Within r2SCAN+rVV10, Cs2GdHoSe4 (P-3m1, no. 164) is found to have a shortest Ho–Se distance of 2.88 Å, a shortest Gd–Se distance of 2.90 Å and a shortest Cs–Se distance of 3.56 Å.

Within DFT-r2SCAN, SrCe(AsO4)2 (I-4) is found to have a shortest As–O distance of 1.70 Å, a shortest Ce–O distance of 2.37 Å and a shortest Sr–O distance of 2.51 Å.

Within DFT-r2SCAN, LiAgRuCl6 (P-31c, no. 163) is found to have a shortest Ru–Cl distance of 2.34 Å, a shortest Li–Cl distance of 2.52 Å and a shortest Ag–Cl distance of 2.72 Å.

Within DFT-r2SCAN, La2Co2GaC (Immm, no. 71) is found to have a shortest Co–C distance of 1.77 Å, a shortest Co–Ga distance of 2.44 Å and a shortest La–C distance of 2.71 Å.

Within DFT-r2SCAN, HfTi3Rh2 (P4mm) is found to have a shortest Ti–Rh distance of 2.67 Å and a shortest Hf–Rh distance of 2.81 Å.

Within DFT-r2SCAN, LaCuS2 (P2_1/c, no. 14) is found to have a shortest Cu–S distance of 2.33 Å and a shortest La–S distance of 2.87 Å.

Within DFT-r2SCAN, Zr4Fe (I4/m, no. 87) is found to have a shortest Zr–Fe distance of 2.78 Å.

Within DFT-r2SCAN, Rh2TaGe (Cmcm, no. 63) is found to have a shortest Rh–Ge distance of 2.47 Å and a shortest Rh–Ta distance of 2.74 Å.